At the r²SCAN+rVV10 level, C16H20FeLiN [P-1] shows a 3d-projected electron count per Fe site in the occupied bands of 6.7, an occupied Fe 3d band center relative to the valence band maximum of -0.74 eV, a 2p-projected electron count per C site in the occupied bands of 2.9, an occupied C 2p band center relative to the valence band maximum of -5.52 eV, a 2p-projected electron count per N site in the occupied bands of 3.3 and an occupied N 2p band center relative to the valence band maximum of -4.92 eV.

According to r2SCAN, intermetallic Ti2Mn3Fe [R-3m] has a NN Mn–Fe separation of 2.39 Å and a NN Ti–Mn separation of 2.80 Å.

According to r2SCAN, AgPtCl2F4 [C2/m] (remark: has imaginary modes; may be too low, without LO-TO splitting) has a phonon cut-off frequency ν_max of 566 cm-1.

At the HSE06+BSE level, pyrite-type ZnO2 (+2% [110] uniaxial strain) shows a binding energy of the first direct exciton of 1.301 eV, a lowest optically allowed excitonic transition energy of 3.185 eV, a reflectance at 589 nm of 10.34 % and an index of refraction at 589 nm of 1.948.

According to r²SCAN+rVV10, Y4ScTe5 [I4/m] has a mean atomic volume of 28.2 Å³ per atom.

According to r²SCAN with HSE06 band edges, antisite arsenic on the zinc sublattice in strontium zinc arsenide SrZn2As2 [P-3m1] (remark: further charges may be stable) has a (+1/−1) level relative to the valence band maximum of 0.61 eV and a (+1/−1) level's depth below the conduction band minimum of 0.54 eV.

At the r2SCAN level, Hf2Co2Pt2ZnAl [P-4m2] shows a 3d-projected electron count per Zn site in the occupied bands of 10, a barycentre of the filled part of the Zn 3d band referenced to the Fermi energy of -7.38 eV, a 3p-projected electron count per Al site in the occupied bands of 2.6 and a barycentre of the filled part of the Al 3p band referenced to the Fermi energy of -3.86 eV.

According to r²SCAN+rVV10, Y5SbTe5 [C2/m] has a shear modulus of elasticity of 33.3 GPa, an elastic modulus (E) of 82.8 GPa, a Poisson's ratio of 0.24, a mass per unit volume of 5.80 g/cm³, a bulk modulus B of 53.4 GPa and a universal anisotropy index (5G_V/G_R + K_V/K_R − 6) of 1.4.